Simulation summary

1. Ca₃Tl (Fm3̄m, #225): r²SCAN net moment 0.00 μB/atom
2. FePa2O6 (P42/mnm): r2SCAN+U bulk modulus 144 GPa
3. β-Al2TiO5 (Cmcm): r²SCAN density 3.72 g/cm³, energy above competing phases 22 meV/atom, cohesive energy 6.55 eV/atom; vs measured: density = 3.68 g/cm³ (theoretical full density)
4. Li₂CoO₂F (P3̄m1, #164): r2SCAN+U net moment 0.00 μB/atom